Calculated properties

lead monotelluride (PbTe) (P6<sub>3</sub>/mmc), temperature: 600, bands: hse06 by Boltzmann transport at a constant relaxation time (r2SCAN's bands fitted to HSE06's, with spin-orbit coupling) -> thermopower of the undoped material at 600 K -55 μV K⁻¹